Rb2Pb3Te5 (C2/m) | PET-MAD-S 1.6 (machine-learned potential) | average volume per atom 41 A^3/atom
HgCuAgGeS4 (I-4), Ag antisite on the Hg site, at the chemical potential limit most favorable to the defect | r2SCAN with HSE06 band edges | defect formation energy at mid-gap 0.38 eV
Mg2ZnCl6 (P-31m) | r2SCAN+rVV10 | E_exf 11.8 meV/Å^2 | energy cost per atom of exfoliating a layer 44 meV per atom | IE (monolayer) 8.44 eV | electron affinity of the monolayer 2.54 eV
Sr3SbAs (P21/c) | r2SCAN+rVV10 | shear elastic modulus 18.9 GPa | tensile modulus 47.9 GPa | Poisson's ratio 0.26 | crystallographic density D_x 4.35 g cm⁻³ | inverse volume compressibility 33.0 GPa | A_U 0.49
MnFeGa (Pnma) | DFT (r2SCAN) | saturation magnetisation μ_0M_s 1.69 T | electron spin polarisation at ε_F -27 %
TiInPdTe3 (P21/m) | r2SCAN+rVV10 | imaginary part of the interband dielectric function at 0.5 eV 23 | imaginary part of the interband dielectric function at 0.75 eV 14 | imaginary part of the interband dielectric function at 1 eV 14 | imaginary part of the interband dielectric function at 1.25 eV 17 | imaginary part of the interband dielectric function at 1.5 eV 18 | imaginary part of the interband dielectric function at 2 eV 19
FeNiMg30O32 (P4/mmm) | hybrid DFT (HSE06) | largest sphere-integrated Fe moment magnitude 3.45 Bohr magnetons | largest sphere-integrated Ni moment magnitude 1.71 Bohr magnetons
MgBi2O6 (P-421m) | MACE-MPA-0 (machine-learned potential) | Voigt–Reuss–Hill shear modulus 45.09 GPa | E_Hill 118.7 GPa | E − E(P42/mnm ordering) 79.95 meV per atom | ν_H 0.317 | polycrystalline longitudinal sound velocity 4.836 km/s | transverse sound velocity v_t of the polycrystalline aggregate 2.505 km/s
Pt3NaB (P6/mmm) | PBEsol + spin-orbit coupling | plasma frequency along the a axis 4.9 eV | plasma energy along the c axis 5.6 eV
LaAlO (P4/nmm), +2% biaxial strain in the (001) plane, other dimensions held | PET-OMat-S (machine-learned potential) | strain energy 6.596 meV per atom | mean biaxial stress (tension positive) 2.256 GPa
vanadium tetrachloride (P-1) | r2SCAN+U+rVV10 | density of states effective mass for electrons 4.4 mₑ | effective DOS N_c (T = 300 K) 2.3e+20 per cm³ | splitting between the lowest CB and the next like-spin CB 0.01 eV | energy separation to the opposite-spin conduction band minimum 0.89 eV | m_h 7.9 mₑ | DOS effective mass m*_DOS (holes) 4.2 mₑ
PbSnPd4Sc4 (P4/m) | DFT-LDA | DOS within ~0.4 eV of E_F 0.533 states/eV per atom
(331)-oriented WInO4 surface (Cmmm), top layer O, then InWO2, from the bulk band edges | r2SCAN+U | surface ionization energy 6.8 eV
C11H10N4O3 (P-1) | r2SCAN+rVV10 shifted to the HSE06 gap | E_onset (direct absorption, α = 1/μm) 4.35 eV | calculated E_onset − E_g 0.58 eV | E_onset (direct absorption, α = 10/μm) 4.69 eV | direct optical absorption coefficient α at λ = 589 nm 0.00 per μm | theoretical maximum power conversion efficiency of a 0.5 μm thick solar cell from direct absorption 0.1 %
TaFe7O12 (C2/m) | DFT (r2SCAN) | average volume per atom 11 A^3/atom
ZnLiCl3 (C2/m), nanosheet, 1 monolayer | HSE06+D3 | cleavage energy 0.2 J/m2